Calculated properties

Formula  Symmetry  Functional  Remark  Result
α-VO(SO4)  P4/n  r²SCAN+rVV10  -  unit-cell volume (14 atoms) 149.7 Å³; volume per atom 10.69 Å³
TaNbC2  No. 166  GGA-PBEsol  -  unit cell volume (hexagonal axes) 131.6 Å³; number of formula units Z 3
Hf4Fe4Cu2Rh2AlIn3  Fmm2  GGA-PBEsol  -  volume of the unit cell 965.6 Å³; number of formula units Z 4
Fe2PtNi9  No. 123  GGA-PBE  -  unit-cell volume 137.7 Å³; number of atoms in the cell 12
BaAg2MoS4  No. 23  MACE-MPA-0 (machine-learned potential)  not the ground state; doubtful: it relaxed to a cell whose proportions differ from the given one's by over 8%  unit cell volume (16 atoms) 396.2 Å³; volume per atom 24.76 Å³
TiSi2O6  C2  rigid-ion Morse (force field)  -  unit cell volume (Z = 2) 258.5 Å³
SnMoS4  No. 8  DFT-LDA  -  unit cell volume 227.6 Å³; number of formula units Z 2; volume per atom 18.97 Å³
NaLiVBiO6  No. 146  AM05  -  cell volume (hexagonal axes) 375.7 Å³; number of formula units Z 3
ScLiHfSe4  No. 74  SG4  -  unit-cell volume (28 atoms) 656.2 Å³; volume per atom 23.44 Å³
NaGaSTe  No. 9  HSE  -  unit cell volume (16 atoms) 448.5 Å³; volume per atom 28.03 Å³
LaLu2Pt2  No. 62  GGA-PBEsol  -  conventional cell volume (Z = 4) 494.8 Å³
MgGa3  No. 123  DFT-LDA  -  unit cell volume 68.97 Å³; number of formula units Z 1
Ti3Ta18Nb3Hg5Cd  No. 8  r²SCAN  -  unit cell volume (60 atoms) 1112 Å³
K2MgMnF6  C2/m  GGA-PBE  -  volume of the conventional unit cell (Z = 2) 288.7 Å³; volume per atom 14.44 Å³
Zr2As  No. 194  r²SCAN  -  unit cell volume 116.0 Å³; number of formula units Z 2
NbNiCd  No. 216  MACE-MPA-0 (machine-learned potential)  -  volume of the unit cell (12 atoms) 214.3 Å³
CaY3H6  No. 166  r²SCAN  -  volume of the conventional unit cell (hexagonal axes) 430.5 Å³; number of atoms in the cell 30
TiSnO4  I-4m2  AM05  -  unit cell volume 152.9 Å³; number of atoms in the cell 12
BaSrFe2O6  Fm-3m  r²SCAN  -  volume of the conventional unit cell 471.3 Å³; number of formula units Z 4; volume per atom 11.78 Å³
Ta2O5  I4/mmm  r²SCAN  -  cell volume V (Z = 16) 1587 Å³
Zn2Cd4Se3Te3  No. 8  r²SCAN  -  volume of the conventional unit cell (24 atoms) 713.7 Å³
SrMnGe  No. 129  r²SCAN+rVV10  -  cell volume (Z = 2) 142.3 Å³
TaN  No. 221  GGA-PBEsol  -  unit-cell volume (6 atoms) 74.78 Å³
GeSb2SeTe3  Cm  rev-vdW-DF2  -  cell volume (Z = 4) 836.6 Å³
AuSbS2  No. 156  PBE+D3(BJ)  -  unit cell volume 102.0 Å³; number of formula units Z 1; volume per atom 25.51 Å³
CdMgAsO4F  No. 15  SevenNet-l3i5 (machine-learned potential)  -  unit cell volume 404.6 Å³; number of atoms in the cell 32
TaTiCN  No. 25  GGA-PBEsol  -  unit cell volume (4 atoms) 42.18 Å³
SiC  No. 187  r²SCAN+rVV10  -  unit cell volume 56.05 Å³; number of formula units Z 2; volume per atom 14.01 Å³
InBN2  No. 166  HSE  -  cell volume V (hexagonal axes, Z = 3) 148.7 Å³; volume per atom 12.39 Å³
MnTi2S6  No. 12  r²SCAN+rVV10  -  conventional cell volume (Z = 2) 349.7 Å³
V3Si5Ge  No. 5  r²SCAN  -  conventional cell volume (Z = 2) 230.7 Å³
RbIO3  No. 160  SCAN+rVV10  -  unit-cell volume (hexagonal axes) 266.4 Å³; number of atoms in the cell 15